First-principles data

Calculations on Li2HgSiSe4 [Aem2] with DFT-PBEsol yield a volume of the conventional unit cell (Z = 4) of 765.0 Å³.

With PET-OMat-S (machine-learned potential), we obtain for orthorhombic HfIn2Mg2Zr3 [Fmmm] a unit cell volume of 697.1 Å³ and a number of formula units Z of 4.

Calculations on cubic In2Rb [Pm-3m] with DFT (r2SCAN) yield a unit-cell volume (Z = 3) of 384.7 Å³ and a volume per atom of 42.74 Å³.

With r²SCAN+rVV10, we obtain for rhombohedral Ca2SeTe [R3m] a unit-cell volume (hexagonal axes) of 467.6 Å³, a number of formula units Z of 3 and a volume per atom of 38.97 Å³.

Calculations on monoclinic AgF6NaSi [C2/m] with DFT (r2SCAN) yield a cell volume (36 atoms) of 488.2 Å³.

Calculations on tetragonal Cu2O2Sr [I4_1/amd] with PBE+D3 yield a volume of the unit cell of 289.8 Å³ and a number of atoms in the cell of 20.

Calculations on tetragonal IrOPPa [P4/nmm] with DFT (r2SCAN) yield a cell volume of 119.4 Å³ and a number of atoms in the cell of 8.

With r²SCAN+rVV10, we obtain for rhombohedral Mg8Sc3 [R-3m] a conventional cell volume (hexagonal axes, 33 atoms) of 742.5 Å³.

Calculations on orthorhombic MgO5Te2 [Pbcn] with DFT (r2SCAN) yield a cell volume of 467.2 Å³ and a number of formula units Z of 4.

Calculations on orthorhombic AgAuCuSn [Pmmm] with rVV10 yield a unit cell volume (4 atoms) of 73.60 Å³ and a volume per atom of 18.40 Å³.

Calculations on tetragonal strontium hafnium oxide [P4mm] with DFT-PBEsol yield a unit cell volume of 68.78 Å³ and a number of formula units Z of 1.

Calculations on trigonal Ni2Pd2SSeTe2 [P3m1] with PET-OMat-S (machine-learned potential) yield a cell volume V of 145.8 Å³, a number of formula units Z of 1 and a volume per atom of 18.23 Å³.